Computed values

According to DFT-PBE, CeScPSe (No. 160) has a net moment of 0.00 μB/formula unit.